Within HSE06, the (010) surface of Pb3SeTe2 in C2/c (20.2 Å film) is found to have a surface electron affinity of 3.94 eV. Within HISS, the (11-20) surface of Cd3ZnS4 in R3m (8.1 Å film) is found to have a surface electron affinity of 3.75 eV.